Simulation summary

Within PET-OMat-S (machine-learned potential), orthorhombic TiNb5Co3Ni3 [Imm2] (remark: doubtful: the cell and its end members may not have kept one structure) is found to have an E_mix (ref. TiNb5Co6 and TiNb5Ni6, both Immm) of 7.549 meV per atom.